DFT results

La2GeTe (R3m)
functional: r2SCAN + spin-orbit coupling
magnitude of the valence-band spin splitting: 6 meV
valence-band spin-splitting constant: 0.60 eV Å
SOC-induced conduction-band spin splitting: 5 meV
k-linear conduction-band spin-splitting coefficient: 0.54 eV Å

rhombohedral SnFr6Cl8 (R-3, #148)
functional: r2SCAN + spin-orbit coupling
magnitude of the valence-band spin splitting: 0.00 meV
valence-band spin-splitting constant: 0.00 eV Å
SOC-induced conduction-band spin splitting: 0.00 meV
k-linear conduction-band spin-splitting coefficient: 0.00 eV Å

monoclinic AlKP4O12 (C2/m, #12)
functional: r2SCAN + spin-orbit coupling
magnitude of the valence-band spin splitting: 0.00 meV
valence-band spin-splitting constant: 0.00 eV Å
SOC-induced conduction-band spin splitting: 0.00 meV
k-linear conduction-band spin-splitting coefficient: 0.00 eV Å

orthorhombic Be2RbPH2 (Cmcm, #63)
functional: r2SCAN + spin-orbit coupling
magnitude of the valence-band spin splitting: 0.00 meV
valence-band spin-splitting constant: 0.00 eV Å
SOC-induced conduction-band spin splitting: 0.00 meV
k-linear conduction-band spin-splitting coefficient: 0.00 eV Å

CsH4I3 (C2/m)
functional: r2SCAN + spin-orbit coupling
magnitude of the valence-band spin splitting: 0.00 meV
valence-band spin-splitting constant: 0.00 eV Å
SOC-induced conduction-band spin splitting: 0.00 meV
k-linear conduction-band spin-splitting coefficient: 0.00 eV Å

tetragonal Cs2IF (P4/nmm, #129)
functional: r2SCAN + spin-orbit coupling
magnitude of the valence-band spin splitting: 0.00 meV
valence-band spin-splitting constant: 0.00 eV Å
SOC-induced conduction-band spin splitting: 0.00 meV
k-linear conduction-band spin-splitting coefficient: 0.00 eV Å

orthorhombic AlBiS3 (Ama2, #40)
functional: r2SCAN + spin-orbit coupling
magnitude of the valence-band spin splitting: 17 meV
SOC-induced conduction-band spin splitting: 32 meV
k-linear conduction-band spin-splitting coefficient: 0.48 eV Å

monoclinic RhFrF4 (C2/c, #15)
functional: r2SCAN + spin-orbit coupling
magnitude of the valence-band spin splitting: 0.00 meV
valence-band spin-splitting constant: 0.00 eV Å
SOC-induced conduction-band spin splitting: 0.00 meV
k-linear conduction-band spin-splitting coefficient: 0.00 eV Å

monoclinic ZrCs2Ge2O7 (C2/c, #15)
functional: r2SCAN + spin-orbit coupling
magnitude of the valence-band spin splitting: 0.00 meV
valence-band spin-splitting constant: 0.00 eV Å
SOC-induced conduction-band spin splitting: 0.00 meV
k-linear conduction-band spin-splitting coefficient: 0.00 eV Å

orthorhombic Cs2H2Cl3F (Fmm2, #42)
functional: r2SCAN + spin-orbit coupling
magnitude of the valence-band spin splitting: 0.00 meV
SOC-induced conduction-band spin splitting: 0.00 meV

trigonal GaInGeF6 (P3m1, #156)
functional: r2SCAN + spin-orbit coupling
magnitude of the valence-band spin splitting: 2 meV
SOC-induced conduction-band spin splitting: 18 meV

rhombohedral PaNaP2 (R-3m, #166)
functional: r2SCAN + spin-orbit coupling
magnitude of the valence-band spin splitting: 0.00 meV
valence-band spin-splitting constant: 0.00 eV Å
SOC-induced conduction-band spin splitting: 0.00 meV
k-linear conduction-band spin-splitting coefficient: 0.00 eV Å

triclinic Ca3BaSi10O6N12 (P1, #1)
functional: r2SCAN + spin-orbit coupling
magnitude of the valence-band spin splitting: 0.00 meV
SOC-induced conduction-band spin splitting: 0.00 meV

monoclinic LaNaCsCl5 (C2/c, #15)
functional: r2SCAN + spin-orbit coupling
magnitude of the valence-band spin splitting: 0.00 meV
valence-band spin-splitting constant: 0.00 eV Å
SOC-induced conduction-band spin splitting: 0.00 meV
k-linear conduction-band spin-splitting coefficient: 0.00 eV Å

Na5HfAs3 (P21/c)
functional: r2SCAN + spin-orbit coupling
magnitude of the valence-band spin splitting: 0.00 meV
valence-band spin-splitting constant: 0.00 eV Å
SOC-induced conduction-band spin splitting: 0.00 meV
k-linear conduction-band spin-splitting coefficient: 0.00 eV Å

trigonal calcium hexafluoroplatinate(IV) (P-31c, #163)
functional: r2SCAN + spin-orbit coupling
magnitude of the valence-band spin splitting: 0.00 meV
valence-band spin-splitting constant: 0.00 eV Å
SOC-induced conduction-band spin splitting: 0.00 meV
k-linear conduction-band spin-splitting coefficient: 0.00 eV Å

trigonal PtCuRbCl6 (P312, #149)
functional: r2SCAN + spin-orbit coupling
magnitude of the valence-band spin splitting: 7 meV
SOC-induced conduction-band spin splitting: 21 meV

orthorhombic Bi3CsS5 (Pnma, #62)
functional: r2SCAN + spin-orbit coupling
magnitude of the valence-band spin splitting: 0.00 meV
valence-band spin-splitting constant: 0.00 eV Å
SOC-induced conduction-band spin splitting: 0.00 meV
k-linear conduction-band spin-splitting coefficient: 0.00 eV Å

monoclinic PaScPb2O6 (C2/m, #12)
functional: r2SCAN + spin-orbit coupling
magnitude of the valence-band spin splitting: 0.00 meV
valence-band spin-splitting constant: 0.00 eV Å
SOC-induced conduction-band spin splitting: 0.00 meV
k-linear conduction-band spin-splitting coefficient: 0.00 eV Å

monoclinic Sb7O5F11 (C2, #5)
functional: r2SCAN + spin-orbit coupling
magnitude of the valence-band spin splitting: 0.00 meV
SOC-induced conduction-band spin splitting: 12 meV
k-linear conduction-band spin-splitting coefficient: 0.17 eV Å

monoclinic CsBaSiO4H (P2_1, #4)
functional: r2SCAN + spin-orbit coupling
magnitude of the valence-band spin splitting: 8 meV
SOC-induced conduction-band spin splitting: 0.00 meV

triclinic C13H12FNO4 (P-1, #2)
functional: r2SCAN + spin-orbit coupling
magnitude of the valence-band spin splitting: 0.00 meV
valence-band spin-splitting constant: 0.00 eV Å
SOC-induced conduction-band spin splitting: 0.00 meV
k-linear conduction-band spin-splitting coefficient: 0.00 eV Å

monoclinic KRbCs2F4 (P2/m, #10)
functional: r2SCAN + spin-orbit coupling
magnitude of the valence-band spin splitting: 0.00 meV
valence-band spin-splitting constant: 0.00 eV Å
SOC-induced conduction-band spin splitting: 0.00 meV
k-linear conduction-band spin-splitting coefficient: 0.00 eV Å

RbBaPS4 (Pnma)
functional: r2SCAN + spin-orbit coupling
magnitude of the valence-band spin splitting: 0.00 meV
valence-band spin-splitting constant: 0.00 eV Å
SOC-induced conduction-band spin splitting: 0.00 meV
k-linear conduction-band spin-splitting coefficient: 0.00 eV Å